compound	space group	method	bulk modulus [GPa]
trigonal MgCePt2P2	P-3m1, trigonal	PET-OMat-S (machine-learned potential)	104